Formula  Symmetry  Theory  Result
AgNi2Mo  P4/mmm  r²SCAN  unit cell volume (4 atoms) 53.49 Å³; volume per atom 13.37 Å³
alpha-CsCl  Pm-3m  SevenNet-0 (machine-learned potential)  unit cell volume 74.57 Å³; number of formula units Z 1; volume per atom 37.29 Å³
GaTaO2  Pmma  r²SCAN  volume of the unit cell (Z = 20) 1189 Å³; volume per atom 14.86 Å³
Ni2MnVSb2  R3m  r2SCAN+rVV10  volume of the conventional unit cell (hexagonal axes) 301.3 Å³; number of atoms in the cell 18
NaCl-type ScSb  -  PBEsol  volume of the conventional unit cell 195.5 Å³; number of atoms in the cell 8; volume per atom 24.44 Å³
HfSiO4  Cmmm  MACE-MPA-0+D3(BJ) (machine-learned potential)  cell volume 120.4 Å³; number of atoms in the cell 12
CoYO3  R-3c  PBE  unit cell volume (hexagonal axes) 312.3 Å³; number of atoms in the cell 30; volume per atom 10.41 Å³
Ir3Cu  Cmmm  r²SCAN  conventional cell volume 109.9 Å³; number of formula units Z 2
GaCl2I  C2/m  MACE-MPA-0+D3(BJ) (machine-learned potential)  volume of the conventional unit cell 548.4 Å³; number of atoms in the cell 16; volume per atom 34.27 Å³
CdAl2C  P63/mmc  AM05  unit cell volume (8 atoms) 114.1 Å³
YEuBrF4  I4/mmm  r²SCAN  unit cell volume 520.0 Å³; number of formula units Z 4
AlYIn2N4  P3m1  PBE  unit cell volume (Z = 1) 122.1 Å³